Task: estimate the HSE06 hybrid DFT result for NbOs3 (Pm-3m).
Answer: density of states within about 0.2 eV of the Fermi level 0.805 states/eV per atom, mean Fermi velocity 6.218 10⁵ m/s, shear modulus (Hill average) 196.8 GPa, Young's modulus (Hill average) 500.1 GPa, elastic constant C12 258.1 GPa and elastic constant C44 228.4 GPa

Q: What does r2SCAN meta-GGA give for TiWCrC3 (P3m1, trigonal) (using the TiWTaC3 cell parameters)?
A: The density of states within about 0.2 eV of the Fermi level is 0.285 states/eV per atom, the spin polarisation near the Fermi level is 21.77 % and the largest spin moment on one atom is 2.388 μB.

Q: What does r2SCAN+SOC give for YCu4Zn2 (101) (I4/mmm, tetragonal) (7.8 Å thick)?
A: The density of states within about 0.2 eV of the Fermi level is 0.524 states/eV per atom.

Q: What does HSE06 hybrid DFT give for B3N2As (P3m1, trigonal) (at 6 GPa)?
A: The density of states within about 0.2 eV of the Fermi level is 0.059 states/eV per atom.

Task: estimate the HSE06 hybrid DFT result for ordered Ni2Ge0.5Si0.5 (P4/mmm, tetragonal) (remark: doubtful).
Answer: density of states within about 0.2 eV of the Fermi level 0.239 states/eV per atom

Q: What does r2SCAN+SOC give for KAgInCl6 (C2)?
A: The density of states within about 0.2 eV of the Fermi level is 0.603 states/eV per atom.

Q: What does SG4 give for CuAl7 (Cmmm, orthorhombic)?
A: The density of states within about 0.2 eV of the Fermi level is 0.344 states/eV per atom.

Q: What does DFT-LDA give for CoTi2S4 (001) (C2/m, monoclinic) (5.1 Å thick)?
A: The density of states within about 0.2 eV of the Fermi level is 0.516 states/eV per atom.

Q: What does r2SCAN meta-GGA give for Mg2Y2LuIn (P-3m1) (-0.75% biaxial strain in the (0001) plane)?
A: The density of states within about 0.2 eV of the Fermi level is 0.713 states/eV per atom, the energy relative to the unstrained cell is 1.289 meV/atom and the mean in-plane stress, positive in tension is -1.084 GPa.

Q: What does r2SCAN+SOC give for barium silicide (10-11) (P6/mmm, hexagonal) (8.7 Å thick)?
A: The density of states within about 0.2 eV of the Fermi level is 0.373 states/eV per atom.

Q: What does HSE06 hybrid DFT give for As3BN4 (P-43m, cubic) (using the In3BN4 cell parameters)?
A: The density of states within about 0.2 eV of the Fermi level is 0.471 states/eV per atom.

Q: What does OFR2 give for Mo3Rh (Pm-3n, cubic) (using the Nb3Rh cell parameters)?
A: The density of states within about 0.2 eV of the Fermi level is 1.477 states/eV per atom.